Simulation summary

r²SCAN+rVV10 run on La3ZnN (Pnma) finished: convex hull distance ΔE_hull = 0.0 meV per atom, E_coh per atom = 4.65 eV per atom, electronic density of states at the Fermi level N(EF) = 0.39 per eV per atom, Sommerfeld parameter γ from the bare DOS at EF = 4.60 mJ/(mol K²), D_calc = 6.46 g cm⁻³
DFT-r2SCAN run on ThNi4Cd (F-43m, no. 216) finished: convex hull distance ΔE_hull = 6 meV per atom, E_coh per atom = 4.59 eV per atom, electronic density of states at the Fermi level N(EF) = 0.40 per eV per atom, Sommerfeld parameter γ from the bare DOS at EF = 5.70 mJ/(mol K²), D_calc = 10.79 g cm⁻³, formation energy E_f calculated with spin–orbit coupling (SOC) = -0.332 eV per atom
DFT-r2SCAN run on Ce2YSc3P6 (C2/m) finished: convex hull distance ΔE_hull = 33 meV per atom, E_coh per atom = 5.42 eV per atom, electronic density of states at the Fermi level N(EF) = 0.67 per eV per atom, Sommerfeld parameter γ from the bare DOS at EF = 19.0 mJ/(mol K²), D_calc = 4.41 g cm⁻³
DFT-r2SCAN run on La3Pd (Pnma, no. 62) finished: convex hull distance ΔE_hull = 8 meV per atom, E_coh per atom = 4.41 eV per atom, electronic density of states at the Fermi level N(EF) = 0.95 per eV per atom, Sommerfeld parameter γ from the bare DOS at EF = 8.92 mJ/(mol K²), D_calc = 6.74 g cm⁻³
DFT-r2SCAN run on VIr2Pd (Ama2) finished: convex hull distance ΔE_hull = 84 meV per atom, E_coh per atom = 6.13 eV per atom, electronic density of states at the Fermi level N(EF) = 0.69 per eV per atom, Sommerfeld parameter γ from the bare DOS at EF = 6.52 mJ/(mol K²), D_calc = 16.17 g cm⁻³, formation energy E_f calculated with spin–orbit coupling (SOC) = -0.378 eV per atom
DFT-r2SCAN run on PdPtIn2 (P4/mmm) finished: convex hull distance ΔE_hull = 82 meV per atom, E_coh per atom = 4.17 eV per atom, electronic density of states at the Fermi level N(EF) = 0.32 per eV per atom, Sommerfeld parameter γ from the bare DOS at EF = 2.96 mJ/(mol K²), D_calc = 12.56 g cm⁻³, formation energy E_f calculated with spin–orbit coupling (SOC) = -0.500 eV per atom
DFT-r2SCAN run on Ca2Ag (P-62m, no. 189) finished: convex hull distance ΔE_hull = 22 meV per atom, E_coh per atom = 2.55 eV per atom, electronic density of states at the Fermi level N(EF) = 0.74 per eV per atom, Sommerfeld parameter γ from the bare DOS at EF = 5.25 mJ/(mol K²), D_calc = 3.40 g cm⁻³
DFT-r2SCAN run on ZrIrCu4 (F-43m, no. 216) finished: convex hull distance ΔE_hull = 26 meV per atom, E_coh per atom = 5.03 eV per atom, electronic density of states at the Fermi level N(EF) = 0.82 per eV per atom, Sommerfeld parameter γ from the bare DOS at EF = 11.58 mJ/(mol K²), D_calc = 11.26 g cm⁻³, formation energy E_f calculated with spin–orbit coupling (SOC) = -0.296 eV per atom